Crystal, Space group, Case, Method, Remark, Result
Ca2Th2C5, Pbam, (110) surface, RPBE, -, nitrogen adsorption energy calculated with the RPBE functional -1.44 eV
InGa₃Sn₂, "Cmmm, No. 65", -, r2SCAN, -, minimum Ga–Sn interatomic distance 3.10 Å; minimum In–Ga interatomic distance 3.10 Å
La2Ir4CuSn3, P-4m2, -, r2SCAN, -, 5d-projected electron count per La site in the occupied bands 2.0; normalized first moment of the occupied La 5d projected density of states about EF -2.68 eV; 4f-projected electron count per La site in the occupied bands 0.2; normalized first moment of the occupied La 4f projected density of states about EF -1.81 eV; 5d-projected electron count per Ir site in the occupied bands 8.2; normalized first moment of the occupied Ir 5d projected density of states about EF -2.52 eV
rock-salt FeO, -, -, AM05, -, calculated bandgap energy 0.0 eV
Rb₃RuO₃, "Cmcm, No. 63", -, r2SCAN, -, ΔE to next VB (same spin) 0.31 eV
LiVO₂(TeO₃), "P2₁2₁2₁, No. 19", tellurium-on-vanadium antisite (Te_{V}), r2SCAN with HSE06 band edges, -, "zero-phonon transition energy for electron capture by the q = 0 defect 2.19 eV; reorganisation energy λ for electron capture by a centre of charge 0 1.25 eV; ⟨ħω⟩ (e⁻ capture, initial q = 0) 59 meV; S (Huang–Rhys, lower bound) for e⁻ capture at q = 0 21.3; classical barrier height Eb for radiationless electron capture at defect charge 0 0.18 eV; Eem (radiative e⁻ capture, initial charge 0) 0.94 eV"
ErNi3Al9, R32, -, r2SCAN, -, "optical dielectric constant (real part, 633 nm) 11; absorptive part ε2 of the complex permittivity for 633 nm light 21"
Ba7TiN6, Pbcn, -, HSE06, -, calculated smallest valence-to-conduction band separation at the same k-point 2.07 eV; calculated band gap including spin-orbit coupling 2.07 eV
HfO2, Pca21, Al on Hf's site, HSE06, the host may rearrange around Al_Hf(+1); shallow levels aren't counted, highest stable charge state q_max 1 e
GaN/a-Sm₀.₈Nb₀.₂O₁.₇ interface, -, -, r2SCAN with hybrid band edges, a learned potential made the glass; 4f levels left out, "valence band offset (VBO, hole barrier) 1.104 eV"
SrZnGa₃, "I4̄m2, No. 119", -, r2SCAN, -, average volume per atom 20 Å³ per atom
Zr2FeZn3, R-3m, -, r2SCAN, -, calculated bandgap energy 0.0 eV
cubic Laves phase SrRh₂ (100) surface, -, -, r2SCAN, -, specific surface energy 1.3 J/m^2
Heusler ScPd₂Al, "Fm3̄m, No. 225", -, r2SCAN, -, phonon free energy Fph(50 K) 29 meV per atom; phonon free energy Fph(100 K) 24 meV per atom; phonon free energy Fph(200 K) 3 meV per atom; phonon free energy Fph(298 K) -30 meV per atom; phonon free energy Fph(600 K) -172 meV per atom; phonon free energy Fph(1000 K) -419 meV per atom
Pd (100) grown on cubic C (100), -, -, r2SCAN+rVV10, -, shortest film–substrate distance 2.00 Å
La2Pd2AsPO2, P4mm, -, r2SCAN, -, highest phonon frequency ω_max 486 cm-1; average phonon frequency 196 cm-1; θD (from mean phonon frequency) 376 K; width of the widest forbidden frequency range between phonon bands 7 cm-1; vibrational energy at 0 K 36.5 meV per atom; heat capacity per unit mass at constant volume and 298 K 0.289 kJ/(kg K)
Li₄Sn₃S₈, "R3̄m, No. 166", -, r2SCAN, -, valence-band hole effective mass within the ab plane 1.2 m₀; c-axis hole effective mass 2.5 m₀
MgFeAlO4, P4122, at 600 K, r2SCAN+U, -, a-axis κph within one 100 nm crystallite 5.6 W m-1 K-1; lattice thermal conductivity along the b axis within a single 100 nm grain 5.6 W m-1 K-1; intragranular κ_lat along the c axis (grain size 100 nm) 6.2 W m-1 K-1
CaCoRuP₂, "I4̄m2, No. 119", -, r2SCAN, -, minimum Co–P interatomic distance 2.26 Å; minimum Ru–P interatomic distance 2.26 Å; minimum Ca–P interatomic distance 3.11 Å
WMo2Te6, C2/m, -, r2SCAN+rVV10, -, ⟨d⟩ from the W site to its 10 NNs 2.928 Å
CaAs, "P6̄2m, No. 189", "carbon replacing arsenic (C_{As}), 2e (0, 0, 0.29), under optimal growth conditions for forming this defect", r2SCAN+rVV10 with HSE06 band edges, further charges may be stable, energy of formation for net charge +1 with the electron chemical potential at the VBM 3.40 eV; energy of formation for net charge 0 with the electron chemical potential at the VBM 3.54 eV; energy of formation for net charge -1 with the electron chemical potential at the VBM 4.14 eV
Cu (111) in contact with ZnF₂ (100) (rutile structure), -, -, r2SCAN+rVV10, this method failed a lab check: a work of adhesion's change between two substrates, ideal work of separation (W_sep) 0.54 J/m^2; work of adhesion Wad (at most 2γ_metal) 0.54 J/m^2; contact angle 135 °
CdMn(CO₃)₂, "R3̄, No. 148", -, r2SCAN+U, -, dE_g/dP 18.4 meV/GPa; calculated hydrostatic deformation potential of the gap (dE_g/dlnV) -1.90 eV; calculated derivative of the smallest direct gap with respect to ln V -1.21 eV; log-log slope of magnetic moment versus volume 0.04; bulk modulus of elasticity 103 GPa
Ti₃Al₃C, "Fd3̄m, No. 227", -, r2SCAN, -, magnetization M 0.0 μ_B/atom
ScMgCu2, P63/mmc, -, r2SCAN, -, average volume per atom 17 Å³ per atom
clinoenstatite (MgSiO₃), -, "lithium replacing magnesium (Li_{Mg}), 4e Wyckoff site, (x, y, z) = (0.24, 0.01, 0.46)", r2SCAN with HSE06 band edges, further charges may be stable, number of singly occupied orbitals in the 0 charge state 1; number of singly occupied orbitals in the -1 charge state 0.00
BaPdZn₂, "R3̄m, No. 166", -, LDA, -, density of states within about 0.2 eV of the Fermi energy 0.601 states/eV per atom; mean Fermi velocity ⟨vF⟩ 4.963 10⁵ m/s
HfTi3C2S2, P3m1, -, r2SCAN, -, normalized first moment of the occupied S 3p projected density of states about EF -5.22 eV
Pb₂Cu(PO₄)₂, "C2/m, No. 12", -, r2SCAN+U, -, magnetization M 0.0 μ_B/atom
NbW5Mo4, P4/mmm, "(110) surface, 8.9 Å film", EV93, -, vacuum work function 4.2 eV
Al2AsP, I-42d, -, r2SCAN+SOC, -, intrinsic σ/τ along the a axis at 900 K 0.00017 ×10¹⁸ per Ω m s; undoped electrical conductivity over relaxation time along the c axis at 900 K 0.00016 ×10¹⁸ per Ω m s
AuZn (111) grown on Bi₄Se₃ (0001), -, -, r2SCAN+rVV10, -, separation work 0.989 J/m^2; shortest film–substrate distance 2.80 Å; contact potential difference V_CPD 0.242 eV